DFT results

Q: What does r²SCAN+rVV10 and r²SCAN give for KYGeS4 (P21)?
A: The Fröhlich α (electrons) is 3.17, the polaron binding energy for electrons is 100 meV, the hole Fröhlich parameter αh is 2.71, the stabilisation energy of the hole polaron is 86 meV and the ⟨ħω_LO⟩ is 30 meV.

Q: What does DFT (r2SCAN) give for PtN2 (Pa-3)?
A: The Fröhlich α (electrons) is 0.057, the polaron binding energy for electrons is 3.3 meV, the hole Fröhlich parameter αh is 0.039, the stabilisation energy of the hole polaron is 2.3 meV and the effective mass of the hole polaron is 0.36 m_0.

Q: What does r²SCAN+rVV10 and r²SCAN give for MgZnSe2 (I-42d)?
A: The Fröhlich α (electrons) is 0.547, the polaron binding energy for electrons is 20 meV, the electron polaron effective mass is 0.19 m_0, the hole Fröhlich parameter αh is 1.29, the stabilisation energy of the hole polaron is 47 meV and the effective mass of the hole polaron is 1.2 m_0.

Q: What does r²SCAN+rVV10 and r²SCAN give for Ba3SbBO3 (P63/mmc, no. 194)?
A: The Fröhlich α (electrons) is 2.72, the polaron binding energy for electrons is 89 meV, the electron polaron effective mass is 2.2 m_0, the hole Fröhlich parameter αh is 2.79, the stabilisation energy of the hole polaron is 92 meV and the ⟨ħω_LO⟩ is 31 meV.

Q: What does DFT (r2SCAN) give for NdAsO4 (P21/c)?
A: The Fröhlich α (electrons) is 2.29, the polaron binding energy for electrons is 124 meV, the electron polaron effective mass is 0.75 m_0, the hole Fröhlich parameter αh is 7.48 and the ⟨ħω_LO⟩ is 52 meV.

Q: What does r²SCAN+rVV10 and r²SCAN give for Tl6SCl4 (P4/mnc, no. 128)?
A: The Fröhlich α (electrons) is 1.72, the polaron binding energy for electrons is 39 meV, the electron polaron effective mass is 0.46 m_0, the hole Fröhlich parameter αh is 1.91, the stabilisation energy of the hole polaron is 43 meV and the effective mass of the hole polaron is 0.48 m_0.

Task: estimate the DFT (r2SCAN) result for strontium bromapatite (Sr5(PO4)3Br).
Answer: Fröhlich α (electrons) 3.06, polaron binding energy for electrons 139 meV, electron polaron effective mass 0.85 m_0 and ⟨ħω_LO⟩ 44 meV

Q: What does DFT (r2SCAN) give for BaZr3O4F6 (Fm-3m, no. 225)?
A: The Fröhlich α (electrons) is 7.65, the hole Fröhlich parameter αh is 18.1 and the ⟨ħω_LO⟩ is 65 meV.

Task: estimate the DFT (r2SCAN) result for BaSF6 (C2, no. 5).
Answer: Fröhlich α (electrons) 11.5, hole Fröhlich parameter αh 14.9 and ⟨ħω_LO⟩ 37 meV

Task: estimate the r²SCAN+rVV10 and r²SCAN result for NaInTe2 (I4/mcm, no. 140).
Answer: Fröhlich α (electrons) 1.01, polaron binding energy for electrons 17 meV, electron polaron effective mass 0.29 m_0, hole Fröhlich parameter αh 1.56, stabilisation energy of the hole polaron 25 meV and effective mass of the hole polaron 0.72 m_0

Task: estimate the r²SCAN+rVV10 and r²SCAN result for InP (P42/mnm, no. 136).
Answer: Fröhlich α (electrons) 0.140, polaron binding energy for electrons 5.8 meV, electron polaron effective mass 0.094 m_0, hole Fröhlich parameter αh 0.367, stabilisation energy of the hole polaron 15 meV and effective mass of the hole polaron 0.76 m_0

Q: What does r²SCAN+rVV10 and r²SCAN give for Ba3GeS5 (Pnma, no. 62)?
A: The Fröhlich α (electrons) is 2.86, the polaron binding energy for electrons is 80 meV, the electron polaron effective mass is 1.7 m_0, the hole Fröhlich parameter αh is 3.77 and the stabilisation energy of the hole polaron is 108 meV.

Task: estimate the DFT (r2SCAN) result for BiGa2Al(BO3)4 (C2, no. 5).
Answer: Fröhlich α (electrons) 3.22, polaron binding energy for electrons 213 meV, electron polaron effective mass 2.1 m_0, hole Fröhlich parameter αh 4.31, stabilisation energy of the hole polaron 290 meV and effective mass of the hole polaron 5.3 m_0

Task: estimate the DFT (r2SCAN) result for Ag2TeO3 (P21/c, no. 14).
Answer: Fröhlich α (electrons) 2.46, polaron binding energy for electrons 81 meV, electron polaron effective mass 1.7 m_0, hole Fröhlich parameter αh 3.54, stabilisation energy of the hole polaron 119 meV and effective mass of the hole polaron 4.9 m_0

Q: What does r²SCAN+rVV10 and r²SCAN give for SbF5 (C2/c)?
A: The Fröhlich α (electrons) is 4.09, the polaron binding energy for electrons is 192 meV, the electron polaron effective mass is 2.2 m_0, the hole Fröhlich parameter αh is 16.6 and the ⟨ħω_LO⟩ is 44 meV.

Task: estimate the DFT (r2SCAN) result for SrAg2GeSe2S2 (C2).
Answer: Fröhlich α (electrons) 1.11, polaron binding energy for electrons 21 meV, electron polaron effective mass 0.29 m_0, hole Fröhlich parameter αh 1.42, stabilisation energy of the hole polaron 27 meV and effective mass of the hole polaron 0.52 m_0

Task: estimate the DFT (r2SCAN) result for CaSi2B2O8 (Pnma).
Answer: Fröhlich α (electrons) 2.32, polaron binding energy for electrons 194 meV, electron polaron effective mass 0.86 m_0, hole Fröhlich parameter αh 11.7 and ⟨ħω_LO⟩ 81 meV

Q: What does DFT (r2SCAN) give for ZnS (P3m1, no. 156)?
A: The Fröhlich α (electrons) is 0.526, the polaron binding energy for electrons is 22 meV, the electron polaron effective mass is 0.21 m_0 and the ⟨ħω_LO⟩ is 42 meV.

Q: What does DFT (r2SCAN) give for Ba2SeO5 (I4mm, no. 107)?
A: The Fröhlich α (electrons) is 3.40, the polaron binding energy for electrons is 144 meV, the electron polaron effective mass is 1.4 m_0, the hole Fröhlich parameter αh is 9.20 and the ⟨ħω_LO⟩ is 40 meV.

Task: estimate the DFT (r2SCAN) result for Lu2W3O12 (C2/c, no. 15).
Answer: Fröhlich α (electrons) 4.87, polaron binding energy for electrons 300 meV, hole Fröhlich parameter αh 5.29, stabilisation energy of the hole polaron 328 meV and ⟨ħω_LO⟩ 57 meV

Q: What does DFT (r2SCAN) give for Sr3TbRhO6 (R-3c, no. 167)?
A: The Fröhlich α (electrons) is 5.39, the polaron binding energy for electrons is 305 meV and the ⟨ħω_LO⟩ is 52 meV.

Task: estimate the DFT (r2SCAN) result for Pd2Sc2O7 (Fd-3m, no. 227).
Answer: Fröhlich α (electrons) 1.24, polaron binding energy for electrons 62 meV, electron polaron effective mass 1.3 m_0, hole Fröhlich parameter αh 1.78, stabilisation energy of the hole polaron 90 meV and effective mass of the hole polaron 2.9 m_0

Task: estimate the DFT (r2SCAN) result for Li4SeO5 (C2/c, no. 15).
Answer: Fröhlich α (electrons) 2.53, polaron binding energy for electrons 213 meV, electron polaron effective mass 1.3 m_0, hole Fröhlich parameter αh 4.70, stabilisation energy of the hole polaron 411 meV and ⟨ħω_LO⟩ 81 meV

Task: estimate the r²SCAN+rVV10 and r²SCAN result for SrSe3 (P-421m, no. 113).
Answer: Fröhlich α (electrons) 1.51, polaron binding energy for electrons 28 meV, electron polaron effective mass 0.94 m_0, hole Fröhlich parameter αh 2.06, stabilisation energy of the hole polaron 38 meV and effective mass of the hole polaron 2.0 m_0

Q: What does r²SCAN+rVV10 and r²SCAN give for BaCaZnSe3 (Cmcm)?
A: The Fröhlich α (electrons) is 1.75, the polaron binding energy for electrons is 39 meV, the electron polaron effective mass is 0.62 m_0, the hole Fröhlich parameter αh is 2.10, the stabilisation energy of the hole polaron is 47 meV and the effective mass of the hole polaron is 0.96 m_0.

Q: What does DFT (r2SCAN) give for alpha-CaAlF5 (C2/c, no. 15)?
A: The Fröhlich α (electrons) is 3.85, the polaron binding energy for electrons is 251 meV, the electron polaron effective mass is 1.4 m_0, the hole Fröhlich parameter αh is 13.2 and the ⟨ħω_LO⟩ is 62 meV.

Task: estimate the DFT (r2SCAN) result for NaMgAs (P4/nmm, no. 129).
Answer: Fröhlich α (electrons) 0.858, polaron binding energy for electrons 20 meV, electron polaron effective mass 0.19 m_0, hole Fröhlich parameter αh 2.01, stabilisation energy of the hole polaron 48 meV and effective mass of the hole polaron 0.92 m_0

Task: estimate the DFT (r2SCAN) result for Li4TeO5 (P-1).
Answer: Fröhlich α (electrons) 3.10, polaron binding energy for electrons 217 meV, electron polaron effective mass 1.3 m_0, hole Fröhlich parameter αh 6.90 and ⟨ħω_LO⟩ 67 meV

Q: What does r²SCAN+rVV10 and r²SCAN give for K2Se2 (P-62m, no. 189)?
A: The Fröhlich α (electrons) is 2.35, the polaron binding energy for electrons is 49 meV, the electron polaron effective mass is 0.80 m_0, the hole Fröhlich parameter αh is 3.80, the stabilisation energy of the hole polaron is 79 meV and the effective mass of the hole polaron is 4.0 m_0.

Q: What does DFT (r2SCAN) give for AlIrF6 (R-3, no. 148)?
A: The Fröhlich α (electrons) is 4.69, the polaron binding energy for electrons is 396 meV and the ⟨ħω_LO⟩ is 79 meV.

Q: What does DFT (r2SCAN) give for Sr3Ga3SbSi2O14 (P321)?
A: The Fröhlich α (electrons) is 2.97, the polaron binding energy for electrons is 144 meV, the electron polaron effective mass is 0.82 m_0, the hole Fröhlich parameter αh is 11.5 and the ⟨ħω_LO⟩ is 46 meV.

Task: estimate the DFT (r2SCAN) result for SnB5O7F3 (Cmc21, no. 36).
Answer: Fröhlich α (electrons) 13.3, hole Fröhlich parameter αh 9.56 and ⟨ħω_LO⟩ 41 meV